First-principles data

Crystal  Space group  Method  Result
Y$_{2}$ON  C2/c  r2SCAN  energy above hull (E$_{hull}$) 30 meV per atom; atomization energy per atom 6.55 eV/atom; total DOS at the Fermi energy 0.22 per eV per atom; bare Sommerfeld coefficient 2.08 mJ/(mol K²); crystal density 6.08 g cm⁻³
Ta2NbAl  P4/mmm  r2SCAN  energy above hull (E$_{hull}$) 63 meV per atom; atomization energy per atom 6.67 eV/atom; total DOS at the Fermi energy 0.48 per eV per atom; bare Sommerfeld coefficient 4.48 mJ/(mol K²); crystal density 11.52 g cm⁻³; E$_{form}$ (SOC) -0.192 eV/atom
PdPtZn$_{6}$  Fmmm  r2SCAN  energy above hull (E$_{hull}$) 78 meV per atom; atomization energy per atom 2.66 eV/atom; total DOS at the Fermi energy 0.28 per eV per atom; bare Sommerfeld coefficient 5.28 mJ/(mol K²); crystal density 10.21 g cm⁻³; E$_{form}$ (SOC) -0.322 eV/atom
Ca3Al2Ge4  C2/m  r2SCAN  energy above hull (E$_{hull}$) 63 meV per atom; atomization energy per atom 3.76 eV/atom; total DOS at the Fermi energy 0.36 per eV per atom; bare Sommerfeld coefficient 7.56 mJ/(mol K²); crystal density 3.69 g cm⁻³
Ta$_{4}$BS$_{5}$  C2/m  r2SCAN  energy above hull (E$_{hull}$) 18 meV per atom; atomization energy per atom 6.43 eV/atom; total DOS at the Fermi energy 0.20 per eV per atom; bare Sommerfeld coefficient 4.7 mJ/(mol K²); crystal density 8.46 g cm⁻³; E$_{form}$ (SOC) -1.149 eV/atom
BaPdAs  P2$_{1}$3  r2SCAN+rVV10  energy above hull (E$_{hull}$) 0.0 meV per atom; atomization energy per atom 4.31 eV/atom; total DOS at the Fermi energy 0.29 per eV per atom; bare Sommerfeld coefficient 2.04 mJ/(mol K²); crystal density 6.88 g cm⁻³
CrMo2Se4S2  Pc  r2SCAN+rVV10  energy above hull (E$_{hull}$) 93 meV per atom; atomization energy per atom 4.36 eV/atom; total DOS at the Fermi energy 0.20 per eV per atom; bare Sommerfeld coefficient 4.23 mJ/(mol K²); crystal density 5.93 g cm⁻³
Rh$_{4}$Si$_{3}$Sb  Pm  r2SCAN  energy above hull (E$_{hull}$) 74 meV per atom; atomization energy per atom 5.50 eV/atom; total DOS at the Fermi energy 0.20 per eV per atom; bare Sommerfeld coefficient 3.76 mJ/(mol K²); crystal density 8.48 g cm⁻³; E$_{form}$ (SOC) -0.707 eV/atom
La$_{2}$Ni$_{7}$P$_{4}$  Pmn2$_{1}$  r2SCAN  energy above hull (E$_{hull}$) 8 meV per atom; atomization energy per atom 5.04 eV/atom; total DOS at the Fermi energy 0.53 per eV per atom; bare Sommerfeld coefficient 16.1 mJ/(mol K²); crystal density 7.19 g cm⁻³
La$_{3}$Rh$_{4}$Pb$_{13}$  Pm-3n  r2SCAN  energy above hull (E$_{hull}$) 0.0 meV per atom; atomization energy per atom 3.95 eV/atom; total DOS at the Fermi energy 0.37 per eV per atom; bare Sommerfeld coefficient 17.6 mJ/(mol K²); crystal density 11.3 g cm⁻³; E$_{form}$ (SOC) -0.440 eV/atom
Hf$_{2}$Ti$_{4}$Sn$_{3}$N$_{3}$  C2/c  r2SCAN  energy above hull (E$_{hull}$) 50 meV per atom; atomization energy per atom 5.76 eV/atom; total DOS at the Fermi energy 0.58 per eV per atom; bare Sommerfeld coefficient 16.4 mJ/(mol K²); crystal density 8.65 g cm⁻³; E$_{form}$ (SOC) -1.125 eV/atom
Y$_{6}$Sc$_{2}$Al  P4$_{2}$/mnm  r2SCAN  energy above hull (E$_{hull}$) 87 meV per atom; atomization energy per atom 4.08 eV/atom; total DOS at the Fermi energy 1.00 per eV per atom; bare Sommerfeld coefficient 21.33 mJ/(mol K²); crystal density 4.07 g cm⁻³
YCu$_{4}$Al$_{8}$  I4/mmm  r2SCAN  energy above hull (E$_{hull}$) 0.0 meV per atom; atomization energy per atom 4.07 eV/atom; total DOS at the Fermi energy 0.25 per eV per atom; bare Sommerfeld coefficient 7.7 mJ/(mol K²); crystal density 4.77 g cm⁻³
ZnGaSn  I4mm  r2SCAN  energy above hull (E$_{hull}$) 217 meV per atom; atomization energy per atom 2.31 eV/atom; total DOS at the Fermi energy 0.37 per eV per atom; bare Sommerfeld coefficient 2.64 mJ/(mol K²); crystal density 6.96 g cm⁻³; E$_{form}$ (SOC) 0.220 eV/atom
Y3Mg3PtGe2  P-62m  r2SCAN  energy above hull (E$_{hull}$) 0.0 meV per atom; atomization energy per atom 4.36 eV/atom; total DOS at the Fermi energy 0.29 per eV per atom; bare Sommerfeld coefficient 6.21 mJ/(mol K²); crystal density 5.80 g cm⁻³; E$_{form}$ (SOC) -0.916 eV/atom
Ta$_{6}$Cu$_{8}$Be$_{15}$  Fm-3m  r2SCAN  energy above hull (E$_{hull}$) 0.0 meV per atom; atomization energy per atom 4.92 eV/atom; total DOS at the Fermi energy 0.19 per eV per atom; bare Sommerfeld coefficient 13.1 mJ/(mol K²); crystal density 9.22 g cm⁻³; E$_{form}$ (SOC) -0.233 eV/atom